According to r²SCAN shifted to the HSE06 gap + spin-orbit coupling, CsKPtBi2 (Pmma) has a refractive index n (λ → ∞) of 3.75, an optical dielectric constant of 14.1, a n(589 nm) of 2.89, a birefringence in the long-wavelength limit of 1.295, a birefringence Δn at 589 nm of 0.610 and an energy at which direct absorption first reaches 1 per micrometre of 0.61 eV.